Computed values

r²SCAN gives Mg₃Se₂S in Cc a self-trapped hole level depth of 0.63 eV and a self-trapped hole (STH) binding energy of 0.184 eV. r²SCAN predicts that Ca₂Ti₃O₈ in C2/m has a self-trapped hole level depth of 2.05 eV, a self-trapped hole (STH) binding energy of 0.71 eV and an O-centered hole polaron level depth of 2.05 eV.